Calculated properties

1. Cs2Sc2US6 (C2/m): r²SCAN+rVV10 m$_e$* (DOS) 4.4 m0, effective density of states at the conduction band edge at 300 K 2.3e+20 cm⁻³, ΔE to next CB (same spin) 0.24 eV, separation between E$_c$↑ and E$_c$↓ 0.49 eV, hole effective mass m$_p$* 11 m0, hole DOS effective mass 10 m0
2. Sn$_4$Sr$_4$O$_{11}$ (P1, no. 1): r²SCAN m$_e$* (DOS) 1.2 m0, effective density of states at the conduction band edge at 300 K 3.2e+19 cm⁻³, energy separation to the next conduction band 1.84 eV, hole effective mass m$_p$* 0.98 m0, hole DOS effective mass 1.5 m0, effective valence band density of states (300 K) 4.4e+19 cm⁻³
3. GdDyBr6 (C2): r²SCAN+rVV10 m$_e$* (DOS) 29 m0, effective density of states at the conduction band edge at 300 K 3.9e+21 cm⁻³, ΔE to next CB (same spin) 0.03 eV, separation between E$_c$↑ and E$_c$↓ 0.56 eV, hole effective mass m$_p$* 1.5 m0, m$_h$* (∥ layers) 3.8 m0
4. LiIrF5 (C2/c): r²SCAN m$_e$* (DOS) 19 m0, effective density of states at the conduction band edge at 300 K 2e+21 cm⁻³, ΔE to next CB (same spin) 0.00 eV, hole effective mass m$_p$* 5.2 m0, hole DOS effective mass 17 m0, effective valence band density of states (300 K) 1.7e+21 cm⁻³
5. Na2BeGeTe4 (I-4): r²SCAN+rVV10 m$_e$* (DOS) 1.0 m0, effective density of states at the conduction band edge at 300 K 2.6e+19 cm⁻³, energy separation to the next conduction band 1.89 eV, hole effective mass m$_p$* 0.53 m0, hole DOS effective mass 0.54 m0, effective valence band density of states (300 K) 1e+19 cm⁻³
6. RuScCa$_2$O$_6$ (P2$_1$/c, no. 14): r²SCAN m$_e$* (DOS) 2.3 m0, effective density of states at the conduction band edge at 300 K 8.5e+19 cm⁻³, ΔE to next CB (same spin) 0.32 eV, hole effective mass m$_p$* 3.3 m0, hole DOS effective mass 3.3 m0, effective valence band density of states (300 K) 1.5e+20 cm⁻³
7. defect chalcopyrite In$_2$CdTe$_4$: r²SCAN+rVV10 m$_e$* (DOS) 0.14 m0, effective density of states at the conduction band edge at 300 K 1.3e+18 cm⁻³, energy separation to the next conduction band 0.56 eV, hole effective mass m$_p$* 0.53 m0, hole DOS effective mass 1.2 m0, effective valence band density of states (300 K) 3.3e+19 cm⁻³
8. VCdSbO$_6$ (P$\bar{3}$1c, no. 163): r²SCAN m$_e$* (DOS) 2.7 m0, effective density of states at the conduction band edge at 300 K 1.1e+20 cm⁻³, energy separation to the next conduction band 0.00 eV, hole effective mass m$_p$* 2.5 m0, hole DOS effective mass 5.8 m0, effective valence band density of states (300 K) 3.5e+20 cm⁻³
9. HP-CsB$_5$O$_8$: r²SCAN m$_e$* (DOS) 0.55 m0, effective density of states at the conduction band edge at 300 K 1e+19 cm⁻³, energy separation to the next conduction band 0.35 eV, hole effective mass m$_p$* 6.1 m0, hole DOS effective mass 8.8 m0, effective valence band density of states (300 K) 6.6e+20 cm⁻³
10. NaCl3 (Pnma): r²SCAN m$_e$* (DOS) 6.8 m0, effective density of states at the conduction band edge at 300 K 4.5e+20 cm⁻³, energy separation to the next conduction band 0.00 eV, hole effective mass m$_p$* 6.1 m0, hole DOS effective mass 9.6 m0, effective valence band density of states (300 K) 7.4e+20 cm⁻³
11. Rb3Co(CN)6 (P21/c): r²SCAN m$_e$* (DOS) 19 m0, effective density of states at the conduction band edge at 300 K 2.1e+21 cm⁻³, energy separation to the next conduction band 0.00 eV, hole effective mass m$_p$* 22 m0, hole DOS effective mass 19 m0, effective valence band density of states (300 K) 2.1e+21 cm⁻³
12. ThPb$_2$Ba$_3$O$_9$ (P$\bar{3}$m1, no. 164): r²SCAN m$_e$* (DOS) 0.30 m0, effective density of states at the conduction band edge at 300 K 4.1e+18 cm⁻³, energy separation to the next conduction band 3.27 eV, hole effective mass m$_p$* 0.79 m0, hole DOS effective mass 1.3 m0, effective valence band density of states (300 K) 3.5e+19 cm⁻³
13. WFeMn$_2$O$_6$ (P1, no. 1): r²SCAN+U m$_e$* (DOS) 5.0 m0, effective density of states at the conduction band edge at 300 K 2.8e+20 cm⁻³, ΔE to next CB (same spin) 0.08 eV, hole effective mass m$_p$* 34 m0, hole DOS effective mass 19 m0, effective valence band density of states (300 K) 2.1e+21 cm⁻³
14. Rb4Au2ICl (P2/m): r²SCAN+rVV10 m$_e$* (DOS) 0.90 m0, effective density of states at the conduction band edge at 300 K 2.1e+19 cm⁻³, energy separation to the next conduction band 0.05 eV, hole effective mass m$_p$* 4.5 m0, hole DOS effective mass 4.6 m0, effective valence band density of states (300 K) 2.4e+20 cm⁻³
15. PtSe2Br6 (P-1): r²SCAN+rVV10 m$_e$* (DOS) 1.4 m0, effective density of states at the conduction band edge at 300 K 4.3e+19 cm⁻³, energy separation to the next conduction band 0.17 eV, hole effective mass m$_p$* 1.6 m0, hole DOS effective mass 5.2 m0, effective valence band density of states (300 K) 3e+20 cm⁻³
16. Tl3NpO6 (Fm-3m): r²SCAN m$_e$* (DOS) 26 m0, effective density of states at the conduction band edge at 300 K 3.3e+21 cm⁻³, energy separation to the next conduction band 0.75 eV, hole effective mass m$_p$* 0.60 m0, hole DOS effective mass 1.7 m0, effective valence band density of states (300 K) 5.5e+19 cm⁻³
17. ZrCaSe$_3$ (Pnma, no. 62): r²SCAN+rVV10 m$_e$* (DOS) 0.68 m0, effective density of states at the conduction band edge at 300 K 1.4e+19 cm⁻³, energy separation to the next conduction band 0.07 eV, hole effective mass m$_p$* 0.66 m0, hole DOS effective mass 0.75 m0, effective valence band density of states (300 K) 1.6e+19 cm⁻³
18. Ca$_2$CmTaO$_6$ (Pc, no. 7): r²SCAN m$_e$* (DOS) 1.5 m0, effective density of states at the conduction band edge at 300 K 4.7e+19 cm⁻³, ΔE to next CB (same spin) 0.12 eV, separation between E$_c$↑ and E$_c$↓ 0.42 eV, hole effective mass m$_p$* 17 m0, hole DOS effective mass 7.5 m0
19. YSbTe (Pnma, no. 62): r²SCAN+rVV10 m$_e$* (DOS) 0.46 m0, effective density of states at the conduction band edge at 300 K 7.8e+18 cm⁻³, energy separation to the next conduction band 0.51 eV, hole effective mass m$_p$* 0.35 m0, hole DOS effective mass 0.80 m0, effective valence band density of states (300 K) 1.8e+19 cm⁻³
20. RbAg3Cd4F12 (Im-3): r²SCAN m$_e$* (DOS) 0.46 m0, effective density of states at the conduction band edge at 300 K 7.9e+18 cm⁻³, energy separation to the next conduction band 3.82 eV, hole effective mass m$_p$* 31 m0, hole DOS effective mass 24 m0, effective valence band density of states (300 K) 3e+21 cm⁻³
21. GaIn$_2$TlBr$_4$ (P2/m, no. 10): r²SCAN+rVV10 m$_e$* (DOS) 0.34 m0, effective density of states at the conduction band edge at 300 K 5e+18 cm⁻³, energy separation to the next conduction band 0.04 eV, hole effective mass m$_p$* 0.34 m0, hole DOS effective mass 0.50 m0, effective valence band density of states (300 K) 8.8e+18 cm⁻³
22. AmTe$_2$O$_5$Br (I4/mmm, no. 139): r²SCAN+rVV10 m$_e$* (DOS) 8.1 m0, effective density of states at the conduction band edge at 300 K 5.8e+20 cm⁻³, ΔE to next CB (same spin) 1.63 eV, hole effective mass m$_p$* 2.9 m0, hole DOS effective mass 7.1 m0, effective valence band density of states (300 K) 4.7e+20 cm⁻³
23. C$_{24}$H$_{16}$Br$_4$Cu$_2$FeN$_8$ (P$\bar{1}$, no. 2): r²SCAN+rVV10 m$_e$* (DOS) 6.1 m0, effective density of states at the conduction band edge at 300 K 3.7e+20 cm⁻³, energy separation to the next conduction band 0.00 eV, hole DOS effective mass 19 m0, effective valence band density of states (300 K) 2.2e+21 cm⁻³, energy separation between the two highest valence bands 0.23 eV
24. C14H14ClN3O (P-1): r²SCAN+rVV10 m$_e$* (DOS) 8.7 m0, effective density of states at the conduction band edge at 300 K 6.5e+20 cm⁻³, energy separation to the next conduction band 0.16 eV, hole effective mass m$_p$* 3.4 m0, hole DOS effective mass 3.9 m0, effective valence band density of states (300 K) 1.9e+20 cm⁻³
25. C$_{12}$H$_{14}$O$_6$ (C222$_1$, no. 20): r²SCAN+rVV10 m$_e$* (DOS) 16 m0, effective density of states at the conduction band edge at 300 K 1.6e+21 cm⁻³, energy separation to the next conduction band 0.00 eV, hole effective mass m$_p$* 10 m0, hole DOS effective mass 13 m0, effective valence band density of states (300 K) 1.2e+21 cm⁻³
26. HgPbTl$_2$O$_2$ (P2$_1$/m, no. 11): r²SCAN+rVV10 m$_e$* (DOS) 0.28 m0, effective density of states at the conduction band edge at 300 K 3.6e+18 cm⁻³, energy separation to the next conduction band 1.12 eV, hole effective mass m$_p$* 0.99 m0, hole DOS effective mass 1.9 m0, effective valence band density of states (300 K) 6.5e+19 cm⁻³
27. C13H11N (Pc): r²SCAN+rVV10 m$_e$* (DOS) 5.5 m0, effective density of states at the conduction band edge at 300 K 3.2e+20 cm⁻³, energy separation to the next conduction band 0.00 eV, hole effective mass m$_p$* 1.9 m0, hole DOS effective mass 2.0 m0, effective valence band density of states (300 K) 7e+19 cm⁻³
28. SnMnO$_4$ (Cmmm, no. 65): r²SCAN+U m$_e$* (DOS) 0.56 m0, effective density of states at the conduction band edge at 300 K 1e+19 cm⁻³, ΔE to next CB (same spin) 1.40 eV, hole effective mass m$_p$* 1.8 m0, hole DOS effective mass 1.7 m0, effective valence band density of states (300 K) 5.5e+19 cm⁻³
29. BeCdBr$_4$ (P$\bar{4}$2c, no. 112): r²SCAN+rVV10 m$_e$* (DOS) 0.33 m0, effective density of states at the conduction band edge at 300 K 4.7e+18 cm⁻³, energy separation to the next conduction band 1.54 eV, hole effective mass m$_p$* 3.8 m0, hole DOS effective mass 5.6 m0, effective valence band density of states (300 K) 3.3e+20 cm⁻³
30. ZrOF$_2$ (Pnna, no. 52): r²SCAN m$_e$* (DOS) 3.2 m0, effective density of states at the conduction band edge at 300 K 1.5e+20 cm⁻³, energy separation to the next conduction band 0.00 eV, hole effective mass m$_p$* 2.4 m0, hole DOS effective mass 11 m0, effective valence band density of states (300 K) 9.5e+20 cm⁻³
31. InKO (C2/m, no. 12): r²SCAN+rVV10 m$_e$* (DOS) 0.73 m0, effective density of states at the conduction band edge at 300 K 1.6e+19 cm⁻³, energy separation to the next conduction band 1.72 eV, hole effective mass m$_p$* 0.84 m0, hole DOS effective mass 1.8 m0, effective valence band density of states (300 K) 6.1e+19 cm⁻³
32. K$_7$O$_2$I$_3$ (Cmmm, no. 65): r²SCAN+rVV10 m$_e$* (DOS) 0.37 m0, effective density of states at the conduction band edge at 300 K 5.7e+18 cm⁻³, energy separation to the next conduction band 0.62 eV, hole effective mass m$_p$* 1.9 m0, hole DOS effective mass 3.5 m0, effective valence band density of states (300 K) 1.6e+20 cm⁻³